With r2SCAN+rVV10, we obtain for AgSnSbTe3 (P21/m) an electric field gradient V_zz at Ag of -2.77 ×10²¹ V/m², an Ag quadrupolar asymmetry parameter η_Q of 0.39, an electric field gradient V_zz at Sn of 6.31 ×10²¹ V/m², a Sn quadrupolar asymmetry parameter η_Q of 0.23, an electric field gradient V_zz at Sb of -1.72 ×10²¹ V/m² and a Sb quadrupolar asymmetry parameter η_Q of 0.17. With HSEsol, we obtain for HfTi5W2Zn4 (I4/mmm) a calculated energy band gap of 0.00 eV. Calculations on Sc5Bi4Te (I4/m) with r2SCAN+rVV10, from the Fermi surface yield an average plasma frequency of 3.02 eV. With r2SCAN+rVV10, we obtain for a (010)-oriented surface of orthorhombic Cd3SeS2 (Fdd2, orthorhombic) (top layer Cd2SeS, then Cd) an E_surf of 0.53 J/m^2. With r2SCAN+rVV10, we obtain for CuZn (110) deposited on anti-rutile-type dititanium nitride (110) a W_sep of 2.95 J/m^2, an interfacial work of adhesion (bounded above by 2γ of the metal) of 2.95 J/m^2, a contact angle (CA) of 34 degrees and an interfacial separation of 1.30 Å. With r²SCAN, we obtain for VW2 (I4/mmm) an average Bader volume of V of 10.2 Å3 and an average Bader volume of W of 17.3 Å3. Calculations on tetragonal Co5ZrSc4 (P4/mmm, tetragonal) with r²SCAN yield a calculated energy band gap of 0.00 eV. Calculations on rhombohedral Al3CuHf2 (R-3m, rhombohedral) with r²SCAN yield an absorption cross section per unit volume of a small sphere in water from 400 to 700 nm of 13 μm²/μm³ and an absorption cross section per unit volume of a small sphere in water from 700 to 1350 nm of 5.9 μm²/μm³.